DFT results

- TlLi2AsI6 (No. 148): optB88-vdW unit cell volume (hexagonal axes) 1131 Å³, number of formula units Z 3
- SnHfNa2S4 (No. 10): r²SCAN unit cell volume 175.4 Å³, number of formula units Z 1, volume per atom 21.93 Å³
- α-MoO3 (No. 62): LDA unit cell volume 189.7 Å³, number of formula units Z 4
- Mo5Ti (No. 123): MACE-MPA-0 (machine-learned potential) unit cell volume 94.62 Å³, number of formula units Z 1, volume per atom 15.77 Å³
- BiScTe3 (P21/m): r2SCAN+rVV10 unit cell volume 329.3 Å³, number of formula units Z 2, volume per atom 32.93 Å³
- TiNi2Zn (Fm-3m): rev-vdW-DF2 unit cell volume (Z = 4) 198.7 Å³
- Ag2RbPO4 (No. 121): HSE06 unit cell volume 245.6 Å³, number of formula units Z 2, volume per atom 15.35 Å³
- MoW3S7Se (No. 156): r2SCAN+D3(BJ) unit cell volume 218.9 Å³, number of atoms in the cell 12
- PtNbS4 (No. 10): PBE+D3(BJ) unit cell volume (Z = 1) 112.8 Å³
- Au3KPo2 (No. 164): r2SCAN+rVV10 unit cell volume (Z = 1) 193.0 Å³
- NdTe (No. 225): r2SCAN+rVV10 unit cell volume 254.8 Å³, number of formula units Z 4, volume per atom 31.85 Å³
- Sn3Si4C2Ge5 (No. 160): PBEsol unit cell volume (hexagonal axes) 866.2 Å³, number of formula units Z 3
- KInSe2 (C2/c): SCAN unit cell volume (Z = 16) 2038 Å³, volume per atom 31.84 Å³
- SnPdTi6 (No. 200): HSE06 unit cell volume (8 atoms) 134.6 Å³, volume per atom 16.83 Å³
- Co4VHf3 (No. 123): PBEsol unit cell volume (8 atoms) 113.6 Å³, volume per atom 14.20 Å³
- Cs2AgI (P4/mmm): SevenNet-l3i5 (machine-learned potential) unit cell volume 191.7 Å³, number of formula units Z 1, volume per atom 47.93 Å³